K4InBrCl4 (space group Cm) / CHGNet 0.3.0 (machine-learned potential) / cell volume V (20 atoms): 673.8 Å³
Au3 Rb1 Si1 (space group R3m, No. 160) / HSE06 / volume of the conventional unit cell (hexagonal axes): 355.5 Å³ / number of atoms in the cell: 15
F6 Ga1 Ti1 (space group R-3, No. 148) / r2SCAN / volume of the unit cell (hexagonal axes): 298.3 Å³ / number of atoms in the cell: 24
ThNCl (space group P4/nmm) / HSE06+D3 / unit cell volume: 111.7 Å³ / number of formula units Z: 2
Cl6 Ir1 Li1 Rb1 (space group P-31c, No. 163) / PBEsol / unit-cell volume: 499.1 Å³ / number of atoms in the cell: 18 / volume per atom: 27.73 Å³
Nb7 Ta2 (space group C2/m, No. 12) / PET-OMAD-S (machine-learned potential) / conventional cell volume (Z = 2): 316.4 Å³
Ca3 La1 Tl4 (space group R-3m, No. 166) / r2SCAN / cell volume V (hexagonal axes): 709.9 Å³ / number of formula units Z: 3
Sr3CaS4 (space group P4/mmm) / PBEsol / unit-cell volume: 204.7 Å³ / number of formula units Z: 1
Sr2Au3Si (space group Pmm2) / r2SCAN / cell volume V (6 atoms): 149.0 Å³
Au1 H1 Rb2 (space group R-3m, No. 166) / PBEsol / volume of the conventional unit cell (hexagonal axes, 12 atoms): 392.6 Å³
K1 O1 Tl1 (space group C2/m, No. 12) / PBE / unit-cell volume (12 atoms): 297.7 Å³
Ba5 Hf4 O13 (space group I4/mmm, No. 139) / PBEsol / cell volume V: 655.8 Å³ / number of formula units Z: 2
In1 Nb2 Ni2 (space group P4/mbm, No. 127) / r2SCAN / unit-cell volume (Z = 2): 154.4 Å³
CsCl-type ruthenium aluminide / PBE / volume of the unit cell (Z = 1): 27.17 Å³ / volume per atom: 13.59 Å³
Mo1 N3 V2 (space group R32, No. 155) / PET-OMAD-S (machine-learned potential) / unit cell volume (hexagonal axes): 159.7 Å³ / number of atoms in the cell: 18
AgAsSe2 (space group P21/c) / r2SCAN / unit cell volume (16 atoms): 398.1 Å³